{"formula": "Ag₂F₄Sr", "sg": "No. 166", "xc": "r²SCAN+rVV10", "net magnetic moment [μB/formula unit]": 0.00}